Simulation summary

Sn4Pd2Ni (Cm, no. 8)
functional: r2SCAN
formation energy per atom: -0.33 eV per atom

Al(NH3)2F3 (C2/m)
functional: r2SCAN+rVV10 shifted to the HSE06 gap
refractive index at 589 nm at 61° to the c axis: 1.45
real part of the refractive index for E ∥ b at 589 nm: 1.47
refractive index at 589 nm for light polarized at 18° to a: 1.47

SnGe3 (R-3m, no. 166), Al-for-Sn substitution (AlSn), 1 out of 8
functional: BEEF-vdW
near-Fermi-level density of states (DOS, window half-width ≈ 0.4 eV): 0.132 states/eV per atom

Ti3Pd2Sn3 (P-62m)
functional: r2SCAN
Ti-site Vzz: 3.79 ×10²¹ V/m²
EFG asymmetry parameter η at the Ti site: 0.92
modulus of the titanium nuclear quadrupole coupling e²Qq/h: 22.7 MHz
Ti NQR frequency ν_NQR (highest line): 4.41 MHz
Pd-site Vzz: -1.82 ×10²¹ V/m²
EFG asymmetry parameter η at the Pd site: 0.18